Simulation summary

According to DFT-r2SCAN, ScMgSi in Cmcm, orthorhombic has a volume of the unit cell of 231.5 Å³, a number of atoms in the cell of 12 and a volume per atom of 19.29 Å³.